DFT (r2SCAN) gives BaCu4O5 (C2/m) a mean atomic volume of 12.9 Å³ per atom.
DFT-PBEsol gives GdNiBi$_2$ (P4/nmm, No. 129) a mean atomic volume of 23.4 Å³ per atom.
DFT (r2SCAN) gives a neutral Ru vacancy (site 4 of 4) in Nb$_3$Ru$_7$Ir$_2$ (P$\bar{4}$m2, No. 115) (48-atom cell, from the pure elements) an E$_{form}$ of 2.38 eV.
r²SCAN+rVV10 predicts that Y$_8$GeTe$_3$Se$_3$ (R$\bar{3}$m, No. 166) has a DOS(E$_F$) (with SOC) of 0.45 per eV per atom.
DFT (r2SCAN) gives Ag2In (Cmcm) an absorption cross section per particle volume (C$_{abs}$/V) for a small sphere immersed in water, 400 to 700 nm of 13 μm²/μm³ and an absorption cross section per particle volume (C$_{abs}$/V) for a small sphere immersed in water, 700 to 1350 nm of 3.3 μm²/μm³.
r²SCAN+U gives double perovskite CaMnTi$_2$O$_6$ (P4$_2$mc, No. 105) a compression modulus of 186 GPa.
DFT (r2SCAN) gives BaAuGe$_2$ (Cmcm, No. 63) an absorption cross section per particle volume (C$_{abs}$/V) for a small sphere immersed in water, 400 to 700 nm of 19 μm²/μm³ and an absorption cross section per particle volume (C$_{abs}$/V) for a small sphere immersed in water, 700 to 1350 nm of 7.5 μm²/μm³.
r²SCAN+U+rVV10 predicts that TlSrMnBr5 (C2/c) has a V$_{zz}$(Mn) of -1.45 ×10²¹ V/m², a quadrupole asymmetry parameter for manganese of 0.84, a magnitude of C$_Q$(Mn) of 11.5 MHz and a highest pure quadrupole resonance frequency of manganese of 3.13 MHz.
r²SCAN+rVV10 predicts that LiAm$_2$Br$_6$ (C2/m, No. 12) has a calculated bandgap energy of 0.00 eV.
DFT (r2SCAN) gives $\mathrm{In_{i}}$ diffusion in zinc-blende ZnS (+3 charge state) (remark: In r2SCAN a form with the displaced host atom further from the guest, or the host further rearranged, lies up to 0.3 eV below the lowest compact form; this method missed its lab check) a migration energy E$_m$ for 3D transport of 1.56 eV.
DFT (r2SCAN) predicts that Eu4Ir (I41/amd) has an average volume of europium atoms by Bader partitioning of 33.2 Å³ and an average volume of iridium atoms by Bader partitioning of 40.4 Å³.
r²SCAN+rVV10 predicts that 2H-CrSe$_2$ has a root-mean-square displacement of Cr along one axis at 298 K of 0.084 Å and a root-mean-square displacement of Se along one axis at 298 K of 0.089 Å.
hybrid DFT (HSE06) gives the (1110) surface of CdZn4O5 (I-4m2) (ending in CdZn4O5 over CdZn4O5, from the bulk band edges) a surface EA of 4.84 eV.
DFT-PBEsol predicts that La substituting for Y (15-fold site) in Y2Co12P7 (P-6) (1 in 4) has an energy of substitution of 1.02 eV.
DFT (r2SCAN) predicts that MoCrB (Pnma) has a formation enthalpy of -0.32 eV/atom.
r²SCAN+rVV10 predicts that Ti$_3$Te$_2$ (I4/mmm, No. 139) has a sliding energy barrier of 5.97 meV Å⁻² and an interlayer sliding barrier (at the harder gap if there are two) of 5.97 meV Å⁻².